First-principles data

CoMnP2 [Pmc21] was studied in r2SCAN, where its log-log slope of magnetic moment versus volume equals 3.06 and its B equals 159 GPa.
IrFeZn2O6 [P21/c] was studied in r2SCAN+U, where its log-log slope of magnetic moment versus volume equals 0.33 and its B equals 202 GPa.
FeNb4Si [P4/mcc] was studied in r2SCAN, where its log-log slope of magnetic moment versus volume equals 2.56 and its B equals 187 GPa.
Within r2SCAN, FeMnB3 [Cmcm] is found to have a log-log slope of magnetic moment versus volume of 1.44 and a B of 219 GPa.
Cr5Te6Se2 [C2/m] was studied in r2SCAN, where its log-log slope of magnetic moment versus volume equals 0.48 and its B equals 41.8 GPa.
Within r2SCAN+U, TaInMn2O6 [R3] is found to have a log-log slope of magnetic moment versus volume of 0.09 and a B of 174 GPa.
Within r2SCAN, Ni2H [P-3m1] is found to have a log-log slope of magnetic moment versus volume of 2.33 and a B of 211 GPa.
CaSr5 [Pmmn] was studied in r2SCAN, where its log-log slope of magnetic moment versus volume equals 3.30 and its B equals 12.1 GPa.